DFT results

[HSE] dicesium lithium hexacyanochromate(III) (space group Fm-3m): ε_∞ = 2.46, RI = 1.57, double refraction = 0.000, sub-gap reflectivity R = 0.049, α_e = 24.4 Å³ per formula unit
[r²SCAN] ScInO3 (space group R-3): ε_∞ = 4.32, ionic part of the relative permittivity = 10.6, RI = 2.08, double refraction = 0.062, sub-gap reflectivity R = 0.123, α_e = 7.65 Å³ per formula unit
[r2SCAN+U and HSE06] FeIn(AsO4)2 (space group I-4m2): ε_∞ = 4.10, ionic part of the relative permittivity = 12.8, RI = 2.03, double refraction = 0.167, sub-gap reflectivity R = 0.115, α_e = 16.7 Å³ per formula unit
[r2SCAN and r2SCAN+rVV10] Ag2In2SeS3 (space group C2): ε_∞ = 7.02, ionic part of the relative permittivity = 3.03, RI = 2.65, double refraction = 0.050, sub-gap reflectivity R = 0.204, α_e = 31.9 Å³ per formula unit
[r2SCAN and r2SCAN+rVV10] antimony triselenide (space group R-3c) (remark: has imaginary modes): ε_∞ = 20.3, RI = 4.51, double refraction = 0.127, sub-gap reflectivity R = 0.405, α_e = 30.8 Å³ per formula unit, maximum polar-mode LO frequency ω_LO = 182 cm-1; vs experiment: Sb2Se3 (Sb2S3 type, Pnma): electronic permittivity = 13.7 (single crystal, in the basal plane, 300 K, infrared reflectivity); Sb2Se3 (amorphous): refractive index = 4.013 (at 633 nm, ellipsometry)
[r2SCAN+U and HSE06] SrFeN3 (space group Cmcm) (remark: has imaginary modes): ε_∞ = 7.89, RI = 2.81, double refraction = 0.956, sub-gap reflectivity R = 0.226, α_e = 11.9 Å³ per formula unit, maximum polar-mode LO frequency ω_LO = 1606 cm-1
[HSE] MnGeTeO6 (space group P312): ε_∞ = 3.63, RI = 1.91, double refraction = 0.149, sub-gap reflectivity R = 0.097, α_e = 11.4 Å³ per formula unit
[HSE] zirconium tetrafluoride (space group C2/c): ε_∞ = 2.57, RI = 1.60, double refraction = 0.050, sub-gap reflectivity R = 0.054, α_e = 5.03 Å³ per formula unit; vs experiment: refractive index = 1.59 (monoclinic, at 589 nm)